DFT results

Calculations on B3P2N in P3m1 with r2SCAN yield a mean electron effective mass of 0.50 electron masses.

With r2SCAN, we obtain for Sc2Rh5GeSi2 in P4/mbm a plasma frequency of 4.04 eV, a rms Fermi velocity of 4.91 ×10⁵ m/s, a resistivity times mean free path of 16.5 ×10⁻¹⁶ Ω m², a lowest plasma frequency of 2.22 eV, a highest plasma frequency of 6.25 eV and a resistivity times mean free path along best axis of 7.39 ×10⁻¹⁶ Ω m².